Computed values

HgHo₄S₂ (space group Cmcm)
functional: r2SCAN meta-GGA
unit cell volume (28 atoms): 672.0 Å³
volume per atom: 24.00 Å³

Ga₂KI₃Br₄ (space group Cm)
functional: r²SCAN+rVV10
unit cell volume: 746.4 Å³
number of atoms in the cell: 20
volume per atom: 37.32 Å³

AgHF2 (space group R-3m)
functional: r2SCAN meta-GGA
unit cell volume (hexagonal axes, Z = 3): 167.9 Å³

KAlNb2O6 (space group I-42m)
functional: GGA-PBEsol
unit cell volume (Z = 2): 232.0 Å³
volume per atom: 11.60 Å³

Na2Pb2Ge2O7 (space group P-3)
functional: r2SCAN meta-GGA
unit cell volume: 198.4 Å³
number of formula units Z: 1

BiBaLi (space group P6̄m2)
functional: PET-MAD-S 1.6 (machine-learned potential)
unit cell volume (3 atoms): 101.5 Å³

Au₅Ag₄Pd₂ (space group C2/m)
functional: r2SCAN meta-GGA
unit cell volume: 381.7 Å³
number of formula units Z: 2
volume per atom: 17.35 Å³

delafossite LaCuO2 (space group R-3m)
functional: MACE-MPA-0 (machine-learned potential)
unit cell volume (hexagonal axes): 221.1 Å³
number of formula units Z: 3

Al₄Hf₄KC₇ (space group P3̄m1)
functional: r2SCAN meta-GGA
unit cell volume: 205.8 Å³
number of formula units Z: 1

InSbTe₃ (space group P2₁/m)
functional: r²SCANh
unit cell volume: 334.6 Å³
number of atoms in the cell: 10

V₃Ta₂Ge (space group R3̄m)
functional: MACE-MPA-0 (machine-learned potential)
unit cell volume (hexagonal axes): 271.6 Å³
number of atoms in the cell: 18

CoFe₄Hf (space group F4̄3m)
functional: PET-OMat-S (machine-learned potential)
unit cell volume (24 atoms): 307.0 Å³
volume per atom: 12.79 Å³